formula & space group & case & method & result \\
\hline
Cm5O4(SeO3)2Cl3 & C2/m & - & r²SCAN & mean Bader volume per curium atom 17.5 Å³; mean Bader atomic volume of selenium 15.2 Å³; mean Bader atomic volume of chlorine 31.5 Å³; mean Bader atomic volume of oxygen 13.6 Å³ \\
orthorhombic PdAu2Bi & Pmmn & - & r²SCAN & main component Vzz of the EFG tensor at Pd -1.98 ×10²¹ V/m²; ηQ(Pd) 0.94; magnitude of CQ(Pd) 31.7 MHz; frequency of the uppermost Pd NQR line 8.46 MHz; main component Vzz of the EFG tensor at Bi -19.8 ×10²¹ V/m²; ηQ(Bi) 0.98 \\
triclinic CsCuFeF6 & P-1 & - & r²SCAN+U & magnetization M 0.00 Bohr magnetons per atom \\
rhombohedral ordered Hf0.75Ti0.25N & R-3m & - & r²SCAN & closest Ti–N contact distance 2.19 Å; closest Hf–N contact distance 2.22 Å \\
orthorhombic indium monochloride & Cmcm & - & r²SCAN+rVV10 & hole DOS effective mass 0.72 mₑ; effective density of states at the valence band edge at 300 K 1.5e+19 cm^-3; energy offset between the first and second valence bands 1.95 eV \\
rhombohedral Li3SrMnN3 & R-3 & - & r²SCAN & magnetization M 0.00 Bohr magnetons per atom \\
alpha-Bi2O2(SeO3) & Aem2 & - & HSE & calculated direct band gap 4.42 eV \\
hexagonal W3InO9 & P6mm & - & HSE & calculated electronic band gap 0.00 eV \\
NpN2 & Fm-3m & - & HSE & calculated band gap in one spin channel 2.51 eV \\
hexagonal Zr2InN & P63/mmc & T/K = 600 & r²SCAN & phonon frequency below which 50% of the heat is carried 104 cm⁻¹; phonon frequency below which 90% of the heat is carried 183 cm⁻¹ \\
tetragonal ordered Mg0.5Zn0.5Si0.5Ge0.5P2 & I-4 & - & GGA-PBEsol & elastic stiffness coefficient c33 110.3 GPa; elastic stiffness coefficient c44 52.89 GPa; maximum zone-centre vibrational frequency of the computational cell 457.5 cm⁻¹; mixing enthalpy with respect to I-4 MgZnSi2P4 and I-4 MgZnGe2P4 1.524 meV per atom; Poisson's ratio (Hill) 0.286; vL (polycrystal) 6.418 km/s \\
elemental silicon-I & - & Te–O complex (Te_Si–O_i) & HSE & pair binding energy (energy released on pairing) for Fermi energy at the valence band edge 0.13 eV; pair binding energy (energy released on pairing) for Fermi energy at mid-gap 0.13 eV; pair binding energy (energy released on pairing) for Fermi energy at the conduction band edge 0.04 eV; pair binding energy (energy released on pairing) for neutral defects 0.04 eV \\
monoclinic In5GaS7 & P21/m & - & r²SCAN & energy above the ground-state hull 67 meV per atom; energy of cohesion 3.41 eV atom⁻¹; ρ 4.84 g/cm^3 \\
Sc6NiIn2 & P-62m & - & r²SCAN & ε2^inter(3 eV) 11; ε2^inter(5 eV) 6.1 \\
tetragonal Hf4MoGe3 & I4/mcm & (101) surface plane, 11.7 Å slab & r²SCAN & work function Φ 3.80 eV \\
tetragonal SrPd4Sn4 & I4/m & Sn-119 Mossbauer data & r²SCAN & Sn isomer shift δ (vs. CaSnO3 or SnO2) 1.80 mm/s; Mössbauer quadrupole splitting of tin 0.55 mm/s; main component Vzz of the EFG tensor at Sn -6.10 ×10²¹ V/m²; ηQ(Sn) 0.74 \\